a-Ta28.57O71.43 (at.%), N atom occupying an O site by HSE06 (remark: this method missed its lab check; a learned potential made the glass) → standard deviation of the site distribution of vertical levels for the 0 to +1 transition, referenced to the valence band top 0.28 eV, standard deviation of the site distribution of vertical levels for the 0 to -1 transition, referenced to the valence band top 0.28 eV, standard deviation of the site distribution of vertical levels for the -1 to 0 transition, referenced to the valence band top 0.21 eV